{"compound": "P3Pt2Sr3", "space_group": "Cmcm, no. 63", "method": "DFT-r2SCAN", "400–700 nm absorption cross section per volume of a sphere in water in the small-particle limit [μm²/μm³]": 14, "700–1350 nm absorption cross section per volume of a sphere in water in the small-particle limit [μm²/μm³]": 7.0}
{"compound": "HfSeTi2", "space_group": "Cmcm, no. 63", "method": "DFT-r2SCAN", "400–700 nm absorption cross section per volume of a sphere in water in the small-particle limit [μm²/μm³]": 13, "700–1350 nm absorption cross section per volume of a sphere in water in the small-particle limit [μm²/μm³]": 4.7}
{"compound": "AuBrHg3", "space_group": "R-3m, no. 166", "method": "r2SCAN+rVV10", "400–700 nm absorption cross section per volume of a sphere in water in the small-particle limit [μm²/μm³]": 19, "700–1350 nm absorption cross section per volume of a sphere in water in the small-particle limit [μm²/μm³]": 11}
{"compound": "D022 Ni3V", "space_group": "I4/mmm, no. 139", "method": "DFT-r2SCAN", "400–700 nm absorption cross section per volume of a sphere in water in the small-particle limit [μm²/μm³]": 6.3, "700–1350 nm absorption cross section per volume of a sphere in water in the small-particle limit [μm²/μm³]": 2.1}